We ran DFT-r2SCAN on Al1 Pd4 Zn1 Zr2 in #164 and found that its real part of the dielectric function at 633 nm is 4.5 and its ε2 at 633 nm is 8.8.